{"compound": "ScAs3Se6", "space_group": "R3m", "method": "DFT (LDA)", "unit-cell volume (hexagonal axes) [Å³]": 673.2, "number of atoms in the cell": 30}